DFT results

tetragonal Sc2Sr3O5Te (P4/mmm) by r2SCAN+SOC -> valence spin splitting 0.00 meV, valence spin splitting coefficient α 0.00 eV Å, conduction spin splitting 0.00 meV, conduction spin splitting coefficient α 0.00 eV Å
rhombohedral In4ZnP4S (R3m) by r2SCAN+SOC -> valence spin splitting 0.00 meV, conduction spin splitting 0.00 meV